Calculated properties

| Crystal | Symmetry | Theory | CIE 1976 lightness | a* value | CIELAB b* | C* |
|---|---|---|---|---|---|---|
| orthorhombic NbRuRhPd | Pmmm | r2SCAN | 85 | 0.00 | 1 | 1 |
| orthorhombic YMgB | Cmcm | r2SCAN | 82 | 0.00 | 2 | 2 |
| EuCd(OH)2Cl2 | P3m1 | r2SCAN | 39 | 1 | 14 | 14 |
| monoclinic Au8In3 | C2/m | r2SCAN | 89 | 0.00 | 5 | 5 |